Task: estimate the DFT-r2SCAN result for MgSiO3 [Pbcn] (at 300 K).
Answer: 50% thermal conductivity accumulation frequency 110 cm-1 and 90% thermal conductivity accumulation frequency 341 cm-1

Q: What does DFT-HSE06 give for TiRuAl₂ [F4̄3m] (+2.25% biaxial strain in (111), no Poisson relaxation)?
A: The electron effective mass m* is 0.38 m0.

Task: estimate the r²SCAN+rVV10 result for Ag₂GeTeS₂ [Imm2].
Answer: occupied Te 5s band centre relative to the VBM -11.60 eV, n(Te 5p) per atom summed over filled states 4.3, occupied Te 5p band centre relative to the VBM -3.09 eV, n(S 3p) per atom summed over filled states 4.8 and occupied S 3p band centre relative to the VBM -3.51 eV

Task: estimate the r²SCAN+rVV10 result for NaAgBiCl₆ [C2/c].
Answer: electric field gradient (EFG) V_zz at sodium nuclei 0.45 ×10²¹ V/m², (V_xx − V_yy)/V_zz at the Na site 0.96, magnitude of the Na quadrupole coupling constant 1.13 MHz, Na NQR frequency ν_NQR (highest line) 0.647 MHz, electric field gradient (EFG) V_zz at silver nuclei 12.5 ×10²¹ V/m² and (V_xx − V_yy)/V_zz at the Ag site 0.03

Task: estimate the r²SCAN+rVV10 result for BiNpTe [P4/nmm].
Answer: total magnetic moment per atom 0.00 μB/atom

Q: What does DFT-r2SCAN give for a gallium-for-silicon substitution (GaSi) (5-fold site) in La₂AuCu₄Si₃ [C222] (1 of 9 replaced)?
A: The average DOS within approximately ±0.4 eV of the Fermi level is 0.416 states/eV per atom.

Task: estimate the DFT-r2SCAN result for Co₆₆B₂₀P₁₄ metallic glass (remark: a learned potential made the glass).
Answer: harmonic c_V at 100 K 0.220 J/g·K, harmonic c_V at 150 K 0.324 J/g·K, harmonic c_V at 200 K 0.390 J/g·K, harmonic c_V at 250 K 0.433 J/g·K, harmonic c_V at 300 K 0.462 J/g·K and harmonic c_V at 400 K 0.495 J/g·K

Q: What does WC give for Ba₃InO [Pm3̄m]?
A: The average DOS within approximately ±0.2 eV of the Fermi level is 0.924 states/eV per atom.

Task: estimate the HISS result for LuTaN2 [P63/mmc] (remark: doubtful).
Answer: computed bandgap energy 0.26 eV

Q: What does r²SCAN+U give for Mn₂Nb₃VO₁₂ [Pc]?
A: The hole effective mass at 3° from [101̄] is 6.8 m0, the m_h* along b is 7.2 m0 and the hole effective mass at 20° from the a* axis is 16 m0.

Task: estimate the the study of a defect (r²SCAN, against HSE06's band edges) result for cobalt in an interstitial position (Coᵢ) in PbS₂ [I4/mcm].
Answer: defect formation energy E_f (E_F at midgap, most favorable chemical potentials) 2.49 eV and interstitial E_f at E_F = E_g/2 (elemental chemical potential) 1.10 eV

Task: estimate the DFT-r2SCAN result for CoIrGa2 [P4/mmm].
Answer: volume 13.1 Å3/atom

Task: estimate the r²SCAN+rVV10 result for Sr2CaRh [Cmcm].
Answer: imaginary part of the dielectric constant due to interband transitions at 3 eV 6.1 and imaginary part of the dielectric constant due to interband transitions at 5 eV 2.4

Q: What does r²SCAN+rVV10 give for Rb2CuVS4 [Fddd]?
A: The Pugh's ratio B/G is 2.16, the longitudinal speed of sound is 3.48 km/s, the shear-wave speed c_s is 1.86 km/s, the Debye velocity is 2.08 km/s, the θ_Debye is 209 K and the minimum lattice thermal conductivity is 0.46 W m-1 K-1.

Task: estimate the r²SCAN+rVV10 result for NiZnTe [F4̄3m].
Answer: average DOS within approximately ±0.2 eV of the Fermi level 0.258 states/eV per atom and Fermi velocity averaged over the Fermi surface 5.106 10⁵ m/s

Task: estimate the optB86b-vdW result for Tl₄Te₂SeS [Pmc2₁].
Answer: formation enthalpy -0.20 eV atom⁻¹

Task: estimate the DFT-r2SCAN result for Sr₂Au₄GaSi₃ [P4̄m2].
Answer: bulk resistivity times mean free path along the axis where the product is largest 17.8 ×10⁻¹⁶ Ω m²

Q: What does DFT-r2SCAN give for Co₇₀Hf₁₈Fe₁₂ metallic glass (remark: a learned potential made the glass)?
A: The mass per unit volume is 10.4 g/cm³.

Q: What does MACE-MPA-0 (machine-learned potential) give for SrPtSi₃ [I4mm] (external pressure of 5 GPa)?
A: The lowest ω_opt(Γ) (< 0 if imaginary) is 117.5 cm-1.

Q: What does DFT-HSE06 give for CmIrH₆ [R3̄m]?
A: The computed bandgap energy is 3.02 eV.

Task: estimate the DFT (LDA) result for the (112̄0) VMoMnFeAl surface [R3m] (6.1 Å thick film).
Answer: average DOS within approximately ±0.2 eV of the Fermi level 1.038 states/eV per atom

Task: estimate the DFT-PBEsol result for CoPdAs [F4̄3m].
Answer: formation enthalpy -0.16 eV atom⁻¹

Task: estimate the r²SCAN shifted to the HSE06 gap with spin–orbit coupling result for Sr₈Bi₅Cl [I4̄].
Answer: computed E_onset − E_g 0.24 eV, energy at which direct absorption first reaches 10 per micrometre 1.65 eV, α_direct at λ = 589 nm 29 per μm and ideal solar conversion efficiency of a 0.5 micron thick PV cell without phonon-assisted absorption 12.0 %

Task: estimate the DFT-HSE06 result for Na₃Mn₄F₁₂ [Im3̄].
Answer: computed band gap in one spin channel 9.09 eV

Q: What does r²SCAN+rVV10 give for Ba₂SnTe₃ [P3̄m1]?
A: The Pugh's ratio B/G is 1.84, the longitudinal speed of sound is 3.38 km/s, the shear-wave speed c_s is 1.90 km/s, the Debye velocity is 2.11 km/s, the θ_Debye is 185 K and the minimum lattice thermal conductivity is 0.34 W m-1 K-1.

Q: What does r²SCAN with spin–orbit coupling give for C₁₄H₂₀N₄S [P2₁]?
A: The spin splitting of the valence band is 14 meV and the spin-orbit-induced spin splitting in the conduction band is 0.00 meV.

Q: What does PET-MAD-S 1.6 (machine-learned potential) give for NbMoW₄CN₅ [Pm]?
A: The incompressibility is 303 GPa.

Task: estimate the r²SCAN with spin–orbit coupling result for MoCrMnGa [F-43m].
Answer: orbital moment μ_L of Mo for spins parallel to the a axis -0.007 μ_B, orbital moment μ_L of Cr for spins parallel to the a axis -0.027 μ_B and orbital moment μ_L of Mn for spins parallel to the a axis 0.003 μ_B

Q: What does DFT-r2SCAN give for amorphous 67.5SiO₂–18.5Ta₂O₅–13.9Sc₂O₃ (mol%) (remark: a learned potential made the glass)?
A: The formation energy is -3.049 eV atom⁻¹.

Task: estimate the r²SCAN with HSE06 band edges result for a strontium-for-silver substitution (SrAg) in AgZn₃GaS₅ [P1] (under growth conditions most conducive to the defect, on the 1a site at (0, 0, 0)) (remark: further charges may be stable).
Answer: formation energy for E_F in the middle of the band gap 1.52 eV

Q: What does DFT-r2SCAN give for NiCu₅Au₄ [P4/mmm]?
A: The Fermi-level DOS including spin-orbit effects is 0.32 per eV per atom.

Q: What does PET-OMat-S (machine-learned potential) give for Hf₃CoO [Cmcm]?
A: The isotropic shear modulus μ (Hill approximation) is 74.80 GPa, the Hill-averaged Young's modulus is 190.8 GPa, the Poisson's ratio ν_H in the Hill approximation is 0.275, the isotropic aggregate V_P is 4.326 km/s, the polycrystalline transverse sound velocity is 2.409 km/s and the Debye temperature Θ_D from the average sound velocity is 318.8 K.